FeF3 [Pm-3m] was studied in r2SCAN+U, where its unit cell volume equals 57.28 Å³ and its number of formula units Z equals 1.
LiBr [P42/mnm, No. 136] was studied in BLYP, where its unit cell volume (Z = 4) equals 223.0 Å³.
Within r2SCAN+SOC, VP2 [C2/m, No. 12] is found to have a unit-cell volume (Z = 4) of 163.5 Å³ and a volume per atom of 13.63 Å³.
CaZn5 [P6/mmm] was studied in DFT-PBE, where its volume of the conventional unit cell (6 atoms) equals 106.7 Å³.
Within DFT-r2SCAN, Mg2Pd3Al5 [Cmc21] is found to have a volume of the unit cell of 656.0 Å³ and a number of atoms in the cell of 40.
RuPt4 [R-3m] was studied in DFT-r2SCAN, where its unit-cell volume (hexagonal axes, 15 atoms) equals 223.9 Å³.
Within DFT-r2SCAN, Bi2O3 [I-43d, No. 220] is found to have a cell volume (Z = 8) of 876.4 Å³.
Au5Zn [P-62m, No. 189] was studied in OFR2, where its unit-cell volume equals 99.98 Å³ and its number of atoms in the cell equals 6.
Ag3IBr2 [P-3m1] was studied in GFN1-xTB (tight binding), where its unit cell volume equals 158.5 Å³ and its number of atoms in the cell equals 6.
Within DFT-HSE06, Hf2TiN2 [R-3m, No. 166] is found to have a volume of the unit cell (hexagonal axes, 15 atoms) of 193.6 Å³ and a volume per atom of 12.91 Å³.
In2AlS4 [I-4, No. 82] was studied in MS-B86bl, where its unit cell volume (14 atoms) equals 378.3 Å³.
Within r2SCAN+rVV10, Ba(H2Se)(SeH)2 [Pmc21, No. 26] is found to have a cell volume (Z = 2) of 324.8 Å³.
Al7SbTe16O44 [P1, No. 1] was studied in r2SCANh, where its unit cell volume (68 atoms) equals 981.2 Å³ and its volume per atom equals 14.43 Å³.
CuCN [P6mm] was studied in DFT-PBEsol, where its cell volume V (3 atoms) equals 44.52 Å³.
Within DFT-r2SCAN, Sr2PoS [P4/mmm, No. 123] is found to have a cell volume V (Z = 1) of 137.2 Å³.
Within r2SCAN+U, MnZrO3 [R-3, No. 148] is found to have a cell volume V (hexagonal axes) of 369.9 Å³, a number of atoms in the cell of 30 and a volume per atom of 12.33 Å³.
SiAsCl [Pnnm, No. 58] was studied in r2SCAN+rVV10, where its cell volume V (Z = 4) equals 289.2 Å³.
Heusler Ru2MnSi [Fm-3m, No. 225] was studied in B3LYP, where its conventional cell volume equals 211.4 Å³ and its number of formula units Z equals 4.
Na2LiCeCl6 [P21/c] was studied in r2SCAN+U, where its unit-cell volume (Z = 2) equals 493.2 Å³.
Within r2SCAN+U+rVV10, Cs3Mo2I9 [P63/mmc, No. 194] is found to have a unit cell volume (Z = 2) of 1164 Å³.
AlB2-type YB2 [P6/mmm, No. 191] was studied in HSEsol, where its cell volume (3 atoms) equals 35.49 Å³.
Ba2Ru2O7 [C2, No. 5] was studied in DFT-r2SCAN, where its volume of the conventional unit cell (22 atoms) equals 339.7 Å³.
CuGa2Si2N5 [P1, No. 1] was studied in DFT-r2SCAN, where its cell volume (Z = 4) equals 413.6 Å³ and its volume per atom equals 10.34 Å³.
Within r2SCAN+U, BiCu2RuO6 [C2/c, No. 15] is found to have a cell volume V of 513.2 Å³ and a number of atoms in the cell of 40.